alpha-bismuth trioxide [No. 14]; vdW-DF3-opt2; cell volume V (20 atoms) 330.4 Å³; volume per atom 16.52 Å³
ZrNbTi2O8 [C222]; MACE-MPA-0 (machine-learned potential); unit-cell volume 315.2 Å³; number of atoms in the cell 24
Pb$_2$TlRbCl$_6$ [No. 146]; HSE06; cell volume V (hexagonal axes, Z = 3) 1049 Å³
Ni2Ge [Pnma]; LDA; unit cell volume (12 atoms) 133.2 Å³; volume per atom 11.10 Å³
Mo$_2$NbTe$_4$Se$_2$ [No. 160]; r2SCAN+rVV10; unit cell volume (hexagonal axes) 660.7 Å³; number of formula units Z 3; volume per atom 24.47 Å³
AgCuCr$_2$SbS$_6$ [No. 5]; r²SCAN; unit cell volume (22 atoms) 485.7 Å³; volume per atom 22.08 Å³
CsBrF$_2$ [No. 166]; vdW-DF-C09; unit cell volume (hexagonal axes, Z = 3) 268.0 Å³; volume per atom 22.33 Å³
V2RuSi [Ama2]; r²SCAN; unit-cell volume 203.8 Å³; number of atoms in the cell 16
zinc-blende SiGe; rMS-RPBEl; conventional cell volume (8 atoms) 172.8 Å³; volume per atom 21.60 Å³
LaSiBr [No. 164]; LDA; volume of the conventional unit cell 156.0 Å³; number of atoms in the cell 6; volume per atom 26.00 Å³
V$_3$B$_4$ [No. 71]; r²SCAN; volume of the unit cell 118.7 Å³; number of formula units Z 2; volume per atom 8.480 Å³
Bi$_2$SeTe$_2$ [No. 166]; vdW-DF-cx; cell volume V (hexagonal axes, Z = 3) 493.8 Å³